Simulation summary

Q: What does r2SCAN give for Al6Ga2Rh in P-62m?
A: The average atomic basin volume of rhodium from Bader analysis is 33.1 Å3, the average atomic basin volume of gallium from Bader analysis is 25.7 Å3 and the average atomic basin volume of aluminum from Bader analysis is 10.2 Å3.

Task: estimate the r2SCAN result for HoNiSn in Pnma.
Answer: bare intraband plasma frequency ħω_p 3.58 eV, minimum unscreened plasma energy over polarizations 3.20 eV, lowest plasmon energy ħω_pl 14.82 eV, fraction of incident sunlight absorbed by an opaque specimen 50 %, T_vis of a 10 nm film 33 % and hyperbolic bandwidth 0.00 eV